Calculated properties

## monoclinic HfSc2Rb2S6 (C2/m)
r2SCAN + spin-orbit coupling results
spin-orbit-induced spin splitting in the valence band: 0.00 meV
VB spin-splitting coefficient α: 0.00 eV Å
conduction-electron spin splitting: 0.00 meV
spin-splitting coefficient αCB: 0.00 eV Å

## orthorhombic CuTl2LiS2 (Ibam)
r2SCAN + spin-orbit coupling results
spin-orbit-induced spin splitting in the valence band: 0.00 meV
VB spin-splitting coefficient α: 0.00 eV Å
conduction-electron spin splitting: 0.00 meV
spin-splitting coefficient αCB: 0.00 eV Å

## C5H7Cl2N5O (Pnma)
r2SCAN + spin-orbit coupling results
spin-orbit-induced spin splitting in the valence band: 0.00 meV
VB spin-splitting coefficient α: 0.00 eV Å
conduction-electron spin splitting: 0.00 meV
spin-splitting coefficient αCB: 0.00 eV Å

## orthorhombic RhLaS3 (Pnma)
r2SCAN + spin-orbit coupling results
spin-orbit-induced spin splitting in the valence band: 0.00 meV
VB spin-splitting coefficient α: 0.00 eV Å
conduction-electron spin splitting: 0.00 meV
spin-splitting coefficient αCB: 0.00 eV Å

## triclinic C8H8CuF6N4Sb (P-1)
r2SCAN + spin-orbit coupling results
spin-orbit-induced spin splitting in the valence band: 0.00 meV
VB spin-splitting coefficient α: 0.00 eV Å
conduction-electron spin splitting: 0.00 meV
spin-splitting coefficient αCB: 0.00 eV Å

## orthorhombic Cs4Br3Cl (Cmmm)
r2SCAN + spin-orbit coupling results
spin-orbit-induced spin splitting in the valence band: 0.00 meV
VB spin-splitting coefficient α: 0.00 eV Å
conduction-electron spin splitting: 0.00 meV
spin-splitting coefficient αCB: 0.00 eV Å

## monoclinic C10H11N3O3 (Cc)
r2SCAN + spin-orbit coupling results
spin-orbit-induced spin splitting in the valence band: 0.00 meV
conduction-electron spin splitting: 0.00 meV

## monoclinic Ta2In3Cu3S8 (C2)
r2SCAN + spin-orbit coupling results
spin-orbit-induced spin splitting in the valence band: 0.00 meV
conduction-electron spin splitting: 24 meV
spin-splitting coefficient αCB: 0.22 eV Å

## GeClF (P1)
r2SCAN + spin-orbit coupling results
spin-orbit-induced spin splitting in the valence band: 12 meV
conduction-electron spin splitting: 72 meV

## triclinic C15H21N2P (P-1)
r2SCAN + spin-orbit coupling results
spin-orbit-induced spin splitting in the valence band: 0.00 meV
VB spin-splitting coefficient α: 0.00 eV Å
conduction-electron spin splitting: 0.00 meV
spin-splitting coefficient αCB: 0.00 eV Å

## tetragonal K2MgWO10P2 (P41212)
r2SCAN + spin-orbit coupling results
spin-orbit-induced spin splitting in the valence band: 0.00 meV
conduction-electron spin splitting: 24 meV
spin-splitting coefficient αCB: 0.12 eV Å

## triclinic C16H24MgN2O8 (P-1)
r2SCAN + spin-orbit coupling results
spin-orbit-induced spin splitting in the valence band: 0.00 meV
VB spin-splitting coefficient α: 0.00 eV Å
conduction-electron spin splitting: 0.00 meV
spin-splitting coefficient αCB: 0.00 eV Å

## trigonal MgCsSbCl6 (P312)
r2SCAN + spin-orbit coupling results
spin-orbit-induced spin splitting in the valence band: 14 meV
conduction-electron spin splitting: 480 meV

## monoclinic GaCeRbS4 (P21/m)
r2SCAN + spin-orbit coupling results
spin-orbit-induced spin splitting in the valence band: 0.00 meV
VB spin-splitting coefficient α: 0.00 eV Å
conduction-electron spin splitting: 0.00 meV
spin-splitting coefficient αCB: 0.00 eV Å

## monoclinic C9H10N2OS (P21)
r2SCAN + spin-orbit coupling results
spin-orbit-induced spin splitting in the valence band: 0.00 meV
conduction-electron spin splitting: 0.00 meV

## monoclinic Pb9Rb4 (P21/m)
r2SCAN + spin-orbit coupling results
spin-orbit-induced spin splitting in the valence band: 0.00 meV
VB spin-splitting coefficient α: 0.00 eV Å
conduction-electron spin splitting: 0.00 meV
spin-splitting coefficient αCB: 0.00 eV Å

## tetragonal AuAg2PSe4 (I-4)
r2SCAN + spin-orbit coupling results
spin-orbit-induced spin splitting in the valence band: 97 meV
conduction-electron spin splitting: 9 meV
spin-splitting coefficient αCB: 0.86 eV Å

## Na2UHfN4 (P2/m)
r2SCAN + spin-orbit coupling results
spin-orbit-induced spin splitting in the valence band: 0.00 meV
VB spin-splitting coefficient α: 0.00 eV Å
conduction-electron spin splitting: 0.00 meV
spin-splitting coefficient αCB: 0.00 eV Å

## CsLi2BiI6 (R-3)
r2SCAN + spin-orbit coupling results
spin-orbit-induced spin splitting in the valence band: 0.00 meV
VB spin-splitting coefficient α: 0.00 eV Å
conduction-electron spin splitting: 0.00 meV
spin-splitting coefficient αCB: 0.00 eV Å

## Cs3V5O14 (P31m)
r2SCAN + spin-orbit coupling results
spin-orbit-induced spin splitting in the valence band: 0.00 meV
conduction-electron spin splitting: 0.00 meV

## trigonal Cd2Na14O9 (P-3)
r2SCAN + spin-orbit coupling results
spin-orbit-induced spin splitting in the valence band: 0.00 meV
VB spin-splitting coefficient α: 0.00 eV Å
conduction-electron spin splitting: 0.00 meV
spin-splitting coefficient αCB: 0.00 eV Å